Ba<sub>2</sub>Ag<sub>4</sub>InSi<sub>3</sub> (P-4m2) / HSE03 / unit cell volume 232.4 Å³ / number of atoms in the cell 10